According to r²SCAN, La4AlSn3 (Pmm2) has a bulk modulus K of 57 GPa.
At the r²SCAN level, Hf3Fe8Ga (P3m1) shows a bulk modulus K of 149 GPa.
According to PET-OMat-S (machine-learned potential), HfCoB3 (Cmcm) has a bulk modulus K of 255 GPa.
According to r²SCAN, TaCoAl (P-62m) has a bulk modulus K of 198 GPa.
According to SevenNet-0 (machine-learned potential), Hg2ZnSe2Te (I-4m2) has a bulk modulus K of 42 GPa.
According to PET-MAD-S 1.6 (machine-learned potential), K2LiIrCl6 (I4/m) has a bulk modulus K of 29 GPa.
According to r²SCAN, Mn3FeGe2 (Ibam) has a bulk modulus K of 94 GPa.
According to GGA-PBEsol, ZrNi5As (P4/mmm) has a bulk modulus K of 181 GPa.
According to r²SCAN, Ba2Sr6Ag (Fm-3m) has a bulk modulus K of 12 GPa.
According to r²SCAN, BiSc4N3 (P63/mmc) has a bulk modulus K of 143 GPa.
According to r²SCAN, Sc2PtGe (P21/m) has a bulk modulus K of 112 GPa.
At the r2SCAN+rVV10 level, luzonite-type In0.25Ga0.75As shows a bulk modulus K of 70 GPa.
According to r²SCAN, MnCrNbO6 (P42nm) has a bulk modulus K of 235 GPa.
At the r²SCAN level, WCrP2 (Pmc21) shows a bulk modulus K of 149 GPa.
According to r2SCAN+rVV10, CaCoOS (P63mc) has a bulk modulus K of 81 GPa.
According to r²SCAN, LaMgZn (Pmma) has a bulk modulus K of 41 GPa.
According to r2SCAN+rVV10, ZnBe2Te3 (Imm2) has a bulk modulus K of 58 GPa.
According to GGA-PBEsol, Sc2TiGaO (P4/mmm) has a bulk modulus K of 127 GPa.
At the r²SCAN level, monoclinic Na3Sc2(PO4)3 (Cc) shows a bulk modulus K of 88 GPa.
In the lab, CuInS2 (chalcopyrite, I-42d) shows a bulk modulus of 71.1 GPa. At the r²SCAN level, CuInS2 (Pna21) shows a bulk modulus K of 73 GPa.
At the r²SCAN level, Ba3Rh7Si2 (R-3m) shows a bulk modulus K of 97 GPa.
According to r²SCAN, Ti4PdCu (P4/mmm) has a bulk modulus K of 143 GPa.
According to r2SCAN+U, BaMnMoO6 (P312) has a bulk modulus K of 101 GPa.
According to r2SCAN+rVV10, C9H6N6 (P-1) has a bulk modulus K of 13 GPa.
At the r²SCAN level, Ti4Mo2Mn7 (R-3m) shows a bulk modulus K of 105 GPa.
According to r²SCAN, BeCd3S2Se2 (R3m) has a bulk modulus K of 60 GPa.
According to r²SCAN, CaReB4 (Pbam) has a bulk modulus K of 210 GPa.
According to r2SCAN+U, Li5Cu6(P2O7)4 (P-1) has a bulk modulus K of 82 GPa.
According to r²SCAN, orthorhombic perovskite BaPbO3 has a bulk modulus K of 118 GPa.
At the r²SCAN level, NaEuMo2O8 (I-4) shows a bulk modulus K of 78 GPa.
At the r2SCAN+U level, LaFeO4 (I41/amd) shows a bulk modulus K of 105 GPa.
According to PET-OMat-S (machine-learned potential), TiTaRh5Pt (Pmm2) has a bulk modulus K of 236 GPa.